Formula	Space group	Case	Functional	Remark	Result
β-boric oxide	Cmc2$_1$	N at the O position, Wyckoff site 8b, x = 0.21, y = 0.13, z = 0.35	r2SCAN with HSE06 band edges	further charges may be stable	zero-phonon line for electron capture in charge state 0 7.44 eV; lattice relaxation energy for electron capture by the 0 charge state 1.34 eV; mean phonon energy of the q → q − 1 electron-capture transition with q = 0 138 meV; lower bound on the Huang–Rhys factor S for electron capture in charge state 0 9.7; classical barrier for nonradiative electron capture in the 0 charge state 6.92 eV; vertical emission energy for radiative electron capture by the 0 state 6.10 eV
RbZn2(HPO4)(PO4)	P-1	Rb vacancy	r2SCAN with HSE06 band edges	further charges may be stable	zero-phonon line for electron capture in charge state 0 4.33 eV; lattice relaxation energy for electron capture by the 0 charge state 1.21 eV; mean phonon energy of the q → q − 1 electron-capture transition with q = 0 78 meV; lower bound on the Huang–Rhys factor S for electron capture in charge state 0 15.6; classical barrier for nonradiative electron capture in the 0 charge state 2.00 eV; vertical emission energy for radiative electron capture by the 0 state 3.12 eV
tetragonal strontium gallium oxide Sr$_3$Ga$_2$O$_6$	I4/mmm	O self-interstitial	r2SCAN with HSE06 band edges	further charges may be stable	zero-phonon line for electron capture in charge state -1 1.99 eV; lattice relaxation energy for electron capture by the -1 charge state 0.97 eV; mean phonon energy of the q → q − 1 electron-capture transition with q = -1 55 meV; lower bound on the Huang–Rhys factor S for electron capture in charge state -1 17.5; classical barrier for nonradiative electron capture in the -1 charge state 0.27 eV; vertical emission energy for radiative electron capture by the -1 state 1.02 eV
Na3ScF6	P21/c	interstitial F	r2SCAN with HSE06 band edges	-	zero-phonon line for electron capture in charge state 0 6.76 eV; lattice relaxation energy for electron capture by the 0 charge state 2.67 eV; mean phonon energy of the q → q − 1 electron-capture transition with q = 0 56 meV; lower bound on the Huang–Rhys factor S for electron capture in charge state 0 47.8; vertical emission energy for radiative electron capture by the 0 state 4.09 eV
tetragonal barium gallium aluminum telluride BaGaAlTe$_4$	P4/nbm	Al vacancy defect	r2SCAN+rVV10 with HSE06 band edges	further charges may be stable	zero-phonon line for electron capture in charge state +2 1.35 eV; lattice relaxation energy for electron capture by the +2 charge state 0.54 eV; vertical emission energy for radiative electron capture by the +2 state 0.82 eV; emission FWHM at 300 K for electron capture in charge state +2 0.39 eV
GaAl7N8	Cm	N on Al's site, site 4b at 0.25 0.25 0.5	HSE06	-	zero-phonon line energy E$_{ZPL}$ for capture of a hole by the defect with charge -1 2.80 eV; lattice relaxation energy for hole capture by the -1 charge state 1.31 eV; average phonon energy for hole capture in charge state -1 72 meV; ΔE$_b$ (classical, nonradiative hole capture, q = -1) 0.42 eV; luminescence peak if a centre of charge -1 captures a hole radiatively 1.49 eV; emission FWHM at 300 K for hole capture in charge state -1 0.77 eV
ordered Hf$_{0.5}$Zr$_{0.5}$O$_2$	P$\bar{1}$	F at the O position, Wyckoff 2i, at 0.43 0.17 0.34 in direct coordinates	r2SCAN with HSE06 band edges	further charges may be stable	zero-phonon line energy E$_{ZPL}$ for capture of a hole by the defect with charge 0 4.88 eV; lattice relaxation energy for hole capture by the 0 charge state 0.70 eV; average phonon energy for hole capture in charge state 0 71 meV; Huang–Rhys factor S (lower bound, hole capture, q = 0) 9.9; ΔE$_b$ (classical, nonradiative hole capture, q = 0) 6.19 eV; luminescence peak if a centre of charge 0 captures a hole radiatively 4.17 eV
orthorhombic calcium aluminum tin oxide Ca$_2$Al$_2$Sn$_2$O$_9$	Pbcn	N at the O position, Wyckoff site 4c, atomic coordinates 0, 0.47, 0.25	r2SCAN with HSE06 band edges	-	zero-phonon line energy E$_{ZPL}$ for capture of a hole by the defect with charge -1 2.90 eV; lattice relaxation energy for hole capture by the -1 charge state 1.07 eV; average phonon energy for hole capture in charge state -1 54 meV; Huang–Rhys factor S (lower bound, hole capture, q = -1) 19.7; ΔE$_b$ (classical, nonradiative hole capture, q = -1) 0.78 eV; luminescence peak if a centre of charge -1 captures a hole radiatively 1.83 eV
tetragonal strontium beryllium nitride SrBe$_2$N$_2$	I4/mcm	Sr self-interstitial	r2SCAN with HSE06 band edges	-	zero-phonon line energy E$_{ZPL}$ for capture of a hole by the defect with charge +1 2.50 eV; lattice relaxation energy for hole capture by the +1 charge state 0.51 eV; average phonon energy for hole capture in charge state +1 54 meV; ΔE$_b$ (classical, nonradiative hole capture, q = +1) 1.94 eV; luminescence peak if a centre of charge +1 captures a hole radiatively 1.99 eV; emission FWHM at 300 K for hole capture in charge state +1 0.44 eV
Tl2HfSe3	P21/m	interstitial Se	r2SCAN+rVV10 with HSE06 band edges	further charges may be stable	zero-phonon line for electron capture in charge state -1 0.54 eV; lattice relaxation energy for electron capture by the -1 charge state 0.53 eV; mean phonon energy of the q → q − 1 electron-capture transition with q = -1 15 meV; lower bound on the Huang–Rhys factor S for electron capture in charge state -1 36.1; classical barrier for nonradiative electron capture in the -1 charge state 0.00 eV
orthorhombic ordered Sn$_{0.25}$Ge$_{0.75}$O$_2$	Immm	Al at the Sn position	HSE06	further charges may be stable	zero-phonon line for electron capture in charge state 0 2.70 eV; lattice relaxation energy for electron capture by the 0 charge state 1.41 eV; mean phonon energy of the q → q − 1 electron-capture transition with q = 0 65 meV; lower bound on the Huang–Rhys factor S for electron capture in charge state 0 21.8; classical barrier for nonradiative electron capture in the 0 charge state 0.29 eV; vertical emission energy for radiative electron capture by the 0 state 1.29 eV
ScPSe3S	P-1	Cr on Sc's site	r2SCAN+rVV10 with HSE06 band edges	-	zero-phonon line for electron capture in charge state +1 1.72 eV; lattice relaxation energy for electron capture by the +1 charge state 0.78 eV; mean phonon energy of the q → q − 1 electron-capture transition with q = +1 21 meV; classical barrier for nonradiative electron capture in the +1 charge state 0.29 eV; vertical emission energy for radiative electron capture by the +1 state 0.94 eV; emission FWHM at 300 K for electron capture in charge state +1 0.49 eV
cubic ordered InAs$_{0.25}$P$_{0.75}$	P$\bar{4}$3m	O at the P position	r2SCAN+rVV10 with HSE06 band edges	-	zero-phonon line energy E$_{ZPL}$ for capture of a hole by the defect with charge 0 0.97 eV; lattice relaxation energy for hole capture by the 0 charge state 0.14 eV; average phonon energy for hole capture in charge state 0 26 meV; Huang–Rhys factor S (lower bound, hole capture, q = 0) 5.5; ΔE$_b$ (classical, nonradiative hole capture, q = 0) 1.19 eV; luminescence peak if a centre of charge 0 captures a hole radiatively 0.83 eV
Mg2CdTe3	Cc	Te on Cd's site	r2SCAN+rVV10 with HSE06 band edges	-	zero-phonon line energy E$_{ZPL}$ for capture of a hole by the defect with charge -1 1.81 eV; lattice relaxation energy for hole capture by the -1 charge state 0.86 eV; average phonon energy for hole capture in charge state -1 12 meV; Huang–Rhys factor S (lower bound, hole capture, q = -1) 70.0; ΔE$_b$ (classical, nonradiative hole capture, q = -1) 0.26 eV; luminescence peak if a centre of charge -1 captures a hole radiatively 0.95 eV
triclinic bismuth tantalum oxide Bi$_4$Ta$_2$O$_{11}$	P$\bar{1}$	Sn at the Bi position, Wyckoff 2i, at 0.07 0.05 0.32 in direct coordinates	r2SCAN with HSE06 band edges	-	zero-phonon line for electron capture in charge state 0 2.68 eV; lattice relaxation energy for electron capture by the 0 charge state 0.96 eV; mean phonon energy of the q → q − 1 electron-capture transition with q = 0 53 meV; lower bound on the Huang–Rhys factor S for electron capture in charge state 0 18.0; classical barrier for nonradiative electron capture in the 0 charge state 0.78 eV; vertical emission energy for radiative electron capture by the 0 state 1.73 eV
orthorhombic KInBr$_4$ (potassium tetrabromoindate)	Pnna	Ni at the In position	r2SCAN+rVV10 with HSE06 band edges	further charges may be stable	zero-phonon line energy E$_{ZPL}$ for capture of a hole by the defect with charge -1 2.17 eV; lattice relaxation energy for hole capture by the -1 charge state 0.80 eV; average phonon energy for hole capture in charge state -1 15 meV; Huang–Rhys factor S (lower bound, hole capture, q = -1) 53.2; luminescence peak if a centre of charge -1 captures a hole radiatively 1.37 eV
monoclinic NbS$_3$ (niobium trisulphide)	P2$_1$/c	N at the S position, 4e Wyckoff site, (x, y, z) = (0.13, 0.07, 0.92)	r2SCAN+rVV10 with HSE06 band edges	-	zero-phonon line energy E$_{ZPL}$ for capture of a hole by the defect with charge -1 0.93 eV; lattice relaxation energy for hole capture by the -1 charge state 0.33 eV; average phonon energy for hole capture in charge state -1 34 meV; Huang–Rhys factor S (lower bound, hole capture, q = -1) 9.8; ΔE$_b$ (classical, nonradiative hole capture, q = -1) 0.26 eV; luminescence peak if a centre of charge -1 captures a hole radiatively 0.59 eV
Rb3PdH5	P4/mbm	interstitial Pd	r2SCAN with HSE06 band edges	further charges may be stable	zero-phonon line for electron capture in charge state +1 2.91 eV; lattice relaxation energy for electron capture by the +1 charge state 0.87 eV; mean phonon energy of the q → q − 1 electron-capture transition with q = +1 95 meV; classical barrier for nonradiative electron capture in the +1 charge state 1.21 eV; vertical emission energy for radiative electron capture by the +1 state 2.05 eV; emission FWHM at 300 K for electron capture in charge state +1 0.69 eV
monoclinic strontium titanium nitride Sr$_5$Ti$_2$N$_6$	C2/c	S at the N position, 8f site at (0.21, 0.1, 0.43)	r2SCAN with HSE06 band edges	further charges may be stable	zero-phonon line energy E$_{ZPL}$ for capture of a hole by the defect with charge 0 1.68 eV; lattice relaxation energy for hole capture by the 0 charge state 0.49 eV; average phonon energy for hole capture in charge state 0 65 meV; Huang–Rhys factor S (lower bound, hole capture, q = 0) 7.4; ΔE$_b$ (classical, nonradiative hole capture, q = 0) 0.74 eV; luminescence peak if a centre of charge 0 captures a hole radiatively 1.20 eV
tetragonal copper magnesium gallium sulfide CuMg$_2$GaS$_4$	I$\bar{4}$2m	S vacancy defect	r2SCAN with HSE06 band edges	-	zero-phonon line for electron capture in charge state +2 1.93 eV; lattice relaxation energy for electron capture by the +2 charge state 1.27 eV; mean phonon energy of the q → q − 1 electron-capture transition with q = +2 17 meV; lower bound on the Huang–Rhys factor S for electron capture in charge state +2 75.5; classical barrier for nonradiative electron capture in the +2 charge state 0.08 eV; vertical emission energy for radiative electron capture by the +2 state 0.65 eV
monoclinic Al$_7$BN$_8$	Cm	N self-interstitial	r2SCAN with HSE06 band edges	further charges may be stable	zero-phonon line energy E$_{ZPL}$ for capture of a hole by the defect with charge -1 2.66 eV; lattice relaxation energy for hole capture by the -1 charge state 1.18 eV; average phonon energy for hole capture in charge state -1 76 meV; Huang–Rhys factor S (lower bound, hole capture, q = -1) 15.5; ΔE$_b$ (classical, nonradiative hole capture, q = -1) 0.47 eV; luminescence peak if a centre of charge -1 captures a hole radiatively 1.48 eV
trigonal Sr$_2$Zn$_2$O$_2$SeS	P3m1	Sr vacancy defect, 1b site (1/3, 2/3, 0.49)	r2SCAN with HSE06 band edges	-	zero-phonon line for electron capture in charge state -1 2.03 eV; lattice relaxation energy for electron capture by the -1 charge state 0.70 eV; mean phonon energy of the q → q − 1 electron-capture transition with q = -1 30 meV; lower bound on the Huang–Rhys factor S for electron capture in charge state -1 23.3; classical barrier for nonradiative electron capture in the -1 charge state 0.63 eV; vertical emission energy for radiative electron capture by the -1 state 1.33 eV
monoclinic magnesium mercury telluride Mg$_2$HgTe$_3$	Cc	La at the Hg position	r2SCAN+rVV10 with HSE06 band edges	-	zero-phonon line energy E$_{ZPL}$ for capture of a hole by the defect with charge -1 1.31 eV; lattice relaxation energy for hole capture by the -1 charge state 0.49 eV; average phonon energy for hole capture in charge state -1 15 meV; Huang–Rhys factor S (lower bound, hole capture, q = -1) 33.7; ΔE$_b$ (classical, nonradiative hole capture, q = -1) 0.34 eV; luminescence peak if a centre of charge -1 captures a hole radiatively 0.82 eV
In2TeO6	P321	Sb on Te's site, site 1a at 0 0 0	r2SCAN with HSE06 band edges	further charges may be stable	zero-phonon line for electron capture in charge state 0 1.99 eV; lattice relaxation energy for electron capture by the 0 charge state 1.00 eV; mean phonon energy of the q → q − 1 electron-capture transition with q = 0 48 meV; lower bound on the Huang–Rhys factor S for electron capture in charge state 0 20.7; classical barrier for nonradiative electron capture in the 0 charge state 0.24 eV; vertical emission energy for radiative electron capture by the 0 state 0.98 eV
orthorhombic Y$_2$TeSe$_2$	Immm	Zr at the Y position	r2SCAN+rVV10 with HSE06 band edges	further charges may be stable	zero-phonon line energy E$_{ZPL}$ for capture of a hole by the defect with charge 0 1.69 eV; lattice relaxation energy for hole capture by the 0 charge state 0.29 eV; average phonon energy for hole capture in charge state 0 22 meV; Huang–Rhys factor S (lower bound, hole capture, q = 0) 13.6; ΔE$_b$ (classical, nonradiative hole capture, q = 0) 1.68 eV; luminescence peak if a centre of charge 0 captures a hole radiatively 1.40 eV
orthorhombic calcium zinc oxide Ca$_2$ZnO$_3$	Cmc2$_1$	N at the O position, site 4a: 0 0.37 0.05	r2SCAN with HSE06 band edges	-	zero-phonon line energy E$_{ZPL}$ for capture of a hole by the defect with charge -1 2.20 eV; lattice relaxation energy for hole capture by the -1 charge state 0.87 eV; average phonon energy for hole capture in charge state -1 49 meV; Huang–Rhys factor S (lower bound, hole capture, q = -1) 17.7; ΔE$_b$ (classical, nonradiative hole capture, q = -1) 0.51 eV; luminescence peak if a centre of charge -1 captures a hole radiatively 1.33 eV
tetragonal DyBi$_2$O$_4$I	P4/mmm	Fe at the Dy position	r2SCAN with HSE06 band edges	-	zero-phonon line energy E$_{ZPL}$ for capture of a hole by the defect with charge -1 1.60 eV; lattice relaxation energy for hole capture by the -1 charge state 0.58 eV; average phonon energy for hole capture in charge state -1 55 meV; Huang–Rhys factor S (lower bound, hole capture, q = -1) 10.5; ΔE$_b$ (classical, nonradiative hole capture, q = -1) 0.45 eV; luminescence peak if a centre of charge -1 captures a hole radiatively 1.02 eV
rhombohedral BaMg(CO$_3$)$_2$ (barium magnesium carbonate)	R$\bar{3}$	Ba vacancy defect	r2SCAN with HSE06 band edges	further charges may be stable	zero-phonon line for electron capture in charge state -1 4.30 eV; lattice relaxation energy for electron capture by the -1 charge state 1.37 eV; mean phonon energy of the q → q − 1 electron-capture transition with q = -1 89 meV; classical barrier for nonradiative electron capture in the -1 charge state 1.58 eV; vertical emission energy for radiative electron capture by the -1 state 2.93 eV; emission FWHM at 300 K for electron capture in charge state -1 0.85 eV
RbNa2TmF6	R3	Ba on Rb's site	r2SCAN with HSE06 band edges	further charges may be stable	zero-phonon line energy E$_{ZPL}$ for capture of a hole by the defect with charge 0 7.29 eV; lattice relaxation energy for hole capture by the 0 charge state 2.00 eV; average phonon energy for hole capture in charge state 0 31 meV; Huang–Rhys factor S (lower bound, hole capture, q = 0) 64.9; ΔE$_b$ (classical, nonradiative hole capture, q = 0) 3.49 eV; luminescence peak if a centre of charge 0 captures a hole radiatively 5.29 eV
monoclinic neodymium copper sulfide NdCuS$_2$	P2$_1$/c	interstitial H atom	r2SCAN with HSE06 band edges	-	zero-phonon line energy E$_{ZPL}$ for capture of a hole by the defect with charge -1 1.05 eV; lattice relaxation energy for hole capture by the -1 charge state 0.27 eV; average phonon energy for hole capture in charge state -1 39 meV; Huang–Rhys factor S (lower bound, hole capture, q = -1) 6.9; ΔE$_b$ (classical, nonradiative hole capture, q = -1) 0.56 eV; luminescence peak if a centre of charge -1 captures a hole radiatively 0.78 eV
monoclinic AgMoO$_2$(PO$_4$)	P2$_1$/c	Ag vacancy defect, 4e Wyckoff site, (x, y, z) = (0.08, 0.21, 0.13)	r2SCAN with HSE06 band edges	further charges may be stable	zero-phonon line for electron capture in charge state 0 2.48 eV; lattice relaxation energy for electron capture by the 0 charge state 0.82 eV; mean phonon energy of the q → q − 1 electron-capture transition with q = 0 63 meV; classical barrier for nonradiative electron capture in the 0 charge state 0.84 eV; vertical emission energy for radiative electron capture by the 0 state 1.66 eV; emission FWHM at 300 K for electron capture in charge state 0 0.58 eV
monoclinic RbTaO3	C2/m	V on Ta's site, site 4i at 0.26 0 0.7	r2SCAN with HSE06 band edges	further charges may be stable	zero-phonon line energy E$_{ZPL}$ for capture of a hole by the defect with charge -1 3.10 eV; lattice relaxation energy for hole capture by the -1 charge state 0.95 eV; average phonon energy for hole capture in charge state -1 85 meV; Huang–Rhys factor S (lower bound, hole capture, q = -1) 11.1; ΔE$_b$ (classical, nonradiative hole capture, q = -1) 1.22 eV; luminescence peak if a centre of charge -1 captures a hole radiatively 2.15 eV